LiCu3TiTe4 [P-43m], +4.5% biaxial strain in the (111) plane | PBEsol | min. optical phonon freq. at Γ (imag. as negative): 56.92 1/cm | mean clamped-ion dielectric constant: 9.600 | mean long-wavelength refractive index: 3.098
Ir2CuAl4(10-11) surface [No. 166], 10.8 Å slab | HSE06 | E_vac − E_F: 4.11 eV
CoRh4Ir5 [No. 123] | r2SCAN | bare plasma frequency ω_pl: 6.92 eV | √⟨v_F²⟩: 4.93 ×10⁵ m/s | bulk resistivity × electron mean free path: 5.45 ×10⁻¹⁶ Ω m² | ħω_p,min: 4.53 eV | maximum plasma frequency: 7.85 eV | product of bulk resistivity and mean free path (ρ_0λ) along the optimal axis: 4.29 ×10⁻¹⁶ Ω m²
CuAu2Zn [P4mm] | LDA | electronic DOS in a window of about ±0.2 eV centered on the Fermi energy: 0.271 states/eV per atom | average Fermi velocity: 11.35 10⁵ m/s
LiBrCl4 [No. 2] | r²SCAN+rVV10 | ΔE_hull: 60 meV/atom | energy of cohesion: 2.15 eV per atom | mass per unit volume: 2.55 g/cm^3
InGa5BAs7 [No. 160], ε_[0001] = +3%, uniaxial | HISS | calculated min. direct gap: 0.378 eV | total energy per atom referenced to zero strain: 10.11 meV/atom | applied uniaxial stress (σ > 0 for tension): 4.901 GPa
EuRuOsP2 [I-4m2] | r2SCAN | unscreened Drude plasma frequency ħω_p: 3.63 eV | lowest bare plasma energy over all polarisations: 3.53 eV | position of the lowest plasmon resonance: 19.24 eV | solar absorptivity of the opaque material: 52 % | T_vis of a 10 nm film: 34 % | energy width ΔE of the hyperbolic window: 0.00 eV
Mg2Zn3Sn [No. 194] | r2SCAN | minimum Zn–Zn interatomic distance: 2.48 Å | closest Mg–Zn contact distance: 2.96 Å | closest Zn–Sn contact distance: 3.04 Å
amorphous HfO2-BaO-Al2O3 (molar ratio 71.7:19.6:8.7) | r²SCAN+rVV10 (remark: a learned potential made the glass) | mean Born charge of Al: 2.85 e | mean Born charge of Ba: 2.81 e | mean Born charge of Hf: 4.68 e | mean Born charge of O: -2.33 e
ZrTiSe3 [No. 12] | r2SCAN | closest Ti–Se contact distance: 2.61 Å | closest Zr–Se contact distance: 2.67 Å
Ta4Ru5Zn [No. 123] | r2SCAN | electric field gradient V_zz at Zn: -2.03 ×10²¹ V/m² | Zn-site field-gradient asymmetry parameter: 0.00 | Zn quadrupolar coupling magnitude: 5.99 MHz | highest nuclear quadrupole resonance frequency of zinc: 1.80 MHz
KFeF3 [Cmmm] | r²SCAN+U | AFM–PM transition temperature T_N: 116 K | mean-field ordering temperature: 162 K | paramagnetic Curie temperature θ_p: -174 K | energy width of the spin-wave spectrum: 21 meV | spin-wave velocity v_sw (maximum): 7.7 km/s [measured: KFeF3 (cubic perovskite): Néel temperature = 115 K]
Mg8Sn7GeAs16 [No. 82] | HSEsol | mass per unit volume: 4.47 g/cm^3 | E_compound − E_competing phases: 4 meV/atom
CaMg4S5 [No. 12] | r2SCAN | electron Fröhlich parameter α_e: 1.82 | e⁻ polaron binding energy: 87 meV | electron-polaron mass m_pol: 0.78 mₑ | hole polaron coupling constant (Froehlich alpha): 2.43 | polaron binding energy E_p (holes): 118 meV | h⁺ polaron eff. mass: 1.8 mₑ
NbMoN [No. 157] | TM | E_form: -0.68 eV per atom
Mg4Cl3FAt4 [No. 121] | BEEF-vdW | mean atomic volume: 30.3 Å3/atom
TlHoO2 [No. 166] | r2SCAN | mass per unit volume: 10.03 g/cm^3 | E_compound − E_competing phases: 105 meV/atom
Ba3LaAl2O8 [P2/c] | HSE06 | calculated minimum direct band gap: 2.55 eV
MgCd5Te6 [No. 21], +3% shear deformation between [010] and [001] | AM05 | total energy per atom referenced to zero strain: 1.739 meV/atom | stress in shear: 0.544 GPa
TiTaFe2 [No. 123] | r2SCAN | mean atomic volume: 13.8 Å3/atom
Co3Ni [No. 25] | r2SCAN | Co 3d orbital occupancy per atom: 7.8 | centre of gravity of the occupied Co 3d states with respect to the Fermi energy: -2.80 eV | Ni 3d orbital occupancy per atom: 8.8 | centre of gravity of the occupied Ni 3d states with respect to the Fermi energy: -2.48 eV
SnP4O11 [No. 64] | r2SCAN | energy separation between the two highest valence bands: 0.00 eV
BiTaO4 [Pnna], electrons | HSE06+SOC | maximum S²σ/τ at 300 K: 8.5 ×10¹⁰ W/(m K² s) | maximum S²σ/τ at 600 K: 18 ×10¹⁰ W/(m K² s) | maximum S²σ/τ at 900 K: 22 ×10¹⁰ W/(m K² s)
Sc2CoAu [No. 123] | r2SCAN | Co quadrupolar coupling magnitude: 14.6 MHz | highest nuclear quadrupole resonance frequency of cobalt: 3.14 MHz
Sn/AlAs(001) interface | r²SCAN with HSE06 band edges (remark: this method failed a lab check: a barrier's change between two contacts on one III–V crystal; this method failed a lab check: a barrier's change between two nitrides or other such compounds on Si or Ge) | n-SBH: 0.70 eV | p-SBH: 1.30 eV
Sr7Pd4O15 [No. 7] | r2SCAN | calculated band-gap energy: 1.44 eV
SmCu4P2 [No. 136] | r2SCAN | compression modulus: 129 GPa
Rh2Zn5 [No. 55] | r2SCAN | absorptive part of the interband relative permittivity at 0.5 eV: 34 | absorptive part of the interband relative permittivity at 0.75 eV: 18 | absorptive part of the interband relative permittivity at 1 eV: 11 | absorptive part of the interband relative permittivity at 1.25 eV: 14 | absorptive part of the interband relative permittivity at 1.5 eV: 14 | absorptive part of the interband relative permittivity at 2 eV: 17
AgMgInTe3 [No. 8] | r²SCAN+rVV10 | mean atomic volume: 33.5 Å3/atom
GaAl3BN5 [No. 160], same cell size and shape as InAl3BN5 | TASK | hole conductivity effective mass (directional harmonic mean): 0.648 mₑ
Mg6IrZn [No. 139] | r2SCAN | unscreened Drude plasma frequency ħω_p: 5.96 eV | lowest bare plasma energy over all polarisations: 4.33 eV | position of the lowest plasmon resonance: 12.72 eV | localised surface plasmon Q factor (−ε_1/ε_2) for 633 nm light: 0.72 | solar absorptivity of the opaque material: 27 % | T_vis of a 10 nm film: 20 %
Pd2Si [P-62m] | HSE06 | electronic DOS in a window of about ±0.2 eV centered on the Fermi energy: 0.159 states/eV per atom